Computed values

Calculations on Fe4ScAs2 (P42/mnm, #136) with DFT (PBEsol) yield a vt (polycrystal) of 3.184 km/s and a Debye temperature ΘD from the average sound velocity of 452.9 K. With r2SCAN meta-GGA, we obtain for Al2SeS (P2/m, #10) a vt (polycrystal) of 2.577 km/s and a Debye temperature ΘD from the average sound velocity of 293.1 K. Calculations on Y4CaSe7 (Cm, #8) with DFT (PBEsol) yield a vt (polycrystal) of 2.427 km/s and a Debye temperature ΘD from the average sound velocity of 274.7 K. With DFT (PBEsol), we obtain for Au2SiSe3 (Cc) a vt (polycrystal) of 1.464 km/s and a Debye temperature ΘD from the average sound velocity of 170.4 K.